| crystal | symmetry | functional | remark | result |
|---|---|---|---|---|
| TlY(SO4)2 | C2/m | r2SCAN meta-GGA | - | cell volume V (Z = 2) 408.2 Å³ |
| MnFe | Cmmm | GGA-PBEsol | doubtful | conventional cell volume (12 atoms) 125.1 Å³; volume per atom 10.42 Å³ |